Calculated properties

[r²SCAN] RuBa4O6 in #167: unit cell volume (hexagonal axes, Z = 6) = 1150 Å³
[PBEsol+D3(BJ)] Na4Br3Cl in #221: unit cell volume = 190.0 Å³, number of formula units Z = 1
[r2SCAN+rVV10] MnCd2MgTe4 in #31: unit cell volume (16 atoms) = 535.2 Å³
[optPBE-vdW] Fr2MoAgI6 in Fm-3m: cell volume = 1656 Å³, number of formula units Z = 4
[rigid-ion Morse (force field)] brownmillerite Fe2Sr2O5 in #57 (remark: doubtful: it relaxed to a cell whose proportions differ from the given one's by over 8%): cell volume = 976.5 Å³, number of formula units Z = 8, volume per atom = 13.56 Å³
[PBEsol] Al2Cu12MgLi in #44: cell volume V (Z = 2) = 388.9 Å³
[PET-OMat-S (machine-learned potential)] Mg2AgBO4 in #121: volume of the conventional unit cell (16 atoms) = 173.0 Å³
[PET-MAD-S 1.6 (machine-learned potential)] Pd2TaHf3Sb6 in #42: unit cell volume (48 atoms) = 1042 Å³